Calculated properties

| crystal | symmetry | system | method | result |
|---|---|---|---|---|
| delafossite CuScO2 | No. 166 | Cu antisite on the Sc site (CuSc), defect formation energy minimized over growth conditions | r2SCAN with HSE06 band edges | defect formation energy at the valence band maximum (q = -1) 1.84 eV; defect formation energy at the valence band maximum (q = -2) 3.90 eV; defect formation energy at the valence band maximum (q = -4) 10.80 eV |
| MgSn(BO3)2 | No. 148 | Sb at the Sn position (SbSn), defect formation energy minimized over growth conditions | r2SCAN with HSE06 band edges | defect formation energy at the valence band maximum (q = +1) -3.07 eV; defect formation energy at the valence band maximum (q = -1) 5.03 eV |